Simulation summary

PET-MAD-S 1.6 (machine-learned potential) run on CaTi2O5 (Pmmn) finished: unit cell volume (Z = 2) = 201.9 Å³
LDA run on SrAg2Zn (R3m) finished: conventional cell volume (hexagonal axes, Z = 3) = 272.7 Å³
PBEsol run on CuPt-ordered In2PAs (R3m) finished: cell volume V (hexagonal axes) = 321.5 Å³, number of atoms in the cell = 12, volume per atom = 26.79 Å³
r2SCAN run on tetragonal CaIn2Te4 (I-4) finished: cell volume (Z = 2) = 555.8 Å³
r2SCAN run on orthorhombic Cs2PtAs2 (Cmcm) finished: unit cell volume = 690.0 Å³, number of atoms in the cell = 20
PET-OMat-S (machine-learned potential) run on bct C (I4/mmm) finished: conventional cell volume (8 atoms) = 48.16 Å³
r2SCAN run on monoclinic Na3Tl2OsO6 (C2/m) finished: cell volume (24 atoms) = 339.4 Å³
r2SCAN run on tetragonal Na8GdGa5Ge6O24(BH4)2 (P-4) finished: conventional cell volume (Z = 1) = 773.3 Å³
r2SCAN run on LiSrAlP2 (I-4m2) finished: unit cell volume (10 atoms) = 197.8 Å³
HSE06 run on orthorhombic RbAlS2 (Immm) finished: volume of the conventional unit cell = 476.4 Å³, number of atoms in the cell = 16, volume per atom = 29.78 Å³
PET-OMat-S+D3(BJ) (machine-learned potential) run on Li2TaNbO6 (R3) finished: cell volume V (hexagonal axes, 30 atoms) = 318.8 Å³
r2SCAN+rVV10 run on MoPNSe3 (P1) finished: conventional cell volume = 1295 Å³, number of formula units Z = 10, volume per atom = 21.58 Å³
r2SCAN run on orthorhombic RhPSe (Pbca) finished: unit-cell volume (24 atoms) = 403.9 Å³
MACE-MPA-0 (machine-learned potential) run on hexagonal NbRu3 (P6_3/mmc) finished: unit-cell volume = 119.9 Å³, number of formula units Z = 2
PBEsol run on hexagonal LaNi2In (P6_3/mmc) finished: volume of the conventional unit cell = 154.3 Å³, number of formula units Z = 2
r2SCAN+rVV10 run on hexagonal Ca6MnP5 (P6_3/mcm) finished: unit cell volume = 647.5 Å³, number of atoms in the cell = 24
r2SCAN run on orthorhombic TaRuSi (Ima2) finished: cell volume (Z = 12) = 524.0 Å³, volume per atom = 14.56 Å³
SevenNet-0+D3(BJ) (machine-learned potential) run on orthorhombic Cd2HgS3 (Cmc2_1) finished: unit cell volume = 615.0 Å³, number of formula units Z = 4, volume per atom = 25.63 Å³
r2SCAN+rVV10 run on CoRuWTe6 (P-1) finished: volume of the conventional unit cell = 413.8 Å³, number of formula units Z = 2
LDA run on tetragonal CsInS2 (I-4m2) finished: volume of the unit cell (8 atoms) = 220.2 Å³
PBE run on FeV4TaO12 (Cmmm) (remark: not the ground state) finished: volume of the conventional unit cell = 374.9 Å³, number of formula units Z = 2, volume per atom = 10.41 Å³
PBEsol run on monoclinic Ca2Fe2Pb2C (C2/m) finished: cell volume = 276.8 Å³, number of atoms in the cell = 14
r2SCAN run on rock-salt lanthanum phosphide finished: cell volume V (Z = 4) = 223.9 Å³
HSE06 run on triclinic La5YNi4Au4 (P-1) finished: volume of the conventional unit cell (14 atoms) = 330.0 Å³